{"formula": "KNbWO6", "sg": "P2", "xc": "self-consistent phonons (a learned potential corrected by r²SCAN+U, on DFT's structure as the potential relaxed it when warm)", "vibrational entropy at 600 K by SCPH in a potential corrected to r2SCAN+U [J/(mol K)]": 316.8, "vibrational free energy at 600 K by SCPH in a potential corrected to r2SCAN+U [meV per atom]": -52.0, "volume at 600 K by SCPH in a potential corrected to r2SCAN+U [Å³ per atom]": 13.67, "anharmonicity σ at 600 K by SCPH in a potential corrected to r2SCAN+U": 0.32}